First-principles data

Q: What does HSE06 give for Sc4Bi2SbAs (P2/m)?
A: The calculated band gap in the presence of spin-orbit coupling is 0.00 eV.

Task: estimate the r²SCAN+U result for Ca2NiMoO6 (calcium nickel molybdenum oxide) (P4/mmm).
Answer: net spin moment 0.00 μ_B/atom

Q: What does r²SCAN+U give for NiTiMoO6 (nickel titanium molybdenum oxide) (P4_2nm)?
A: The energy above the hull (EAH) is 57 meV/atom and the density ρ is 5.19 g/cm3.

Task: estimate the r²SCAN+rVV10 result for amorphous Si75Al25 oxynitride with 51% N (remark: a learned potential made the glass).
Answer: electronic contribution to the dielectric constant 3.24 and relative permittivity εr (static) 7.15

Task: estimate the r²SCAN result for LiAgF4 (lithium silver fluoride) (C2/c).
Answer: effective mass of electrons 4.30 m0

Q: What does r²SCAN give for Sc2InN3 (scandium indium nitride) (Pmmm)?
A: The frequency of the lowest Γ-point optical mode (negative values denote imaginary frequencies) is 109.0 cm⁻¹, the average κL at 300 K is 13.85 W/m·K and the average lattice thermal conductivity of the isotopically pure crystal at 300 K is 13.86 W/m·K.

Q: What does r²SCAN+U+rVV10 give for β-K2SO4-type Rb2CoCl4?
A: The average cobalt spin moment with its induced spin polarisation included is 3 Bohr magnetons.

Q: What does r²SCAN give for the (105) surface of PbZr2O2 (I4/mmm)?
A: The surface energy is 1.02 J/m².

Q: What does r²SCAN+rVV10 give for the (01-11) surface of Y6C5 (P-3m1)?
A: The surface energy is 1.21 J/m².

Task: estimate the r²SCAN+rVV10 shifted to the HSE06 gap result for DyI3 (dysprosium iodide) (C2/m).
Answer: long-wavelength index of refraction 2.09, high-frequency relative permittivity 4.37, refractive index n (λ = 589 nm) 2.18, Δn(λ → ∞) 0.034, optical birefringence at 589 nm 0.047 and Abbe no. 16

Task: estimate the r²SCAN result for V2Fe2PtNi3 (I4mm) (remark: without LO-TO splitting).
Answer: highest-frequency Γ mode without LO–TO splitting 307 cm⁻¹

Q: What does r²SCAN+rVV10 give for the Fr-Zn-Bi compound Fr4ZnBi2 (C222_1)?
A: The calculated minimum vertical gap between the valence and conduction bands is 0.73 eV, the calculated band gap in the presence of spin-orbit coupling is 0.12 eV and the calculated direct gap Eg,dir with spin-orbit coupling included is 0.33 eV.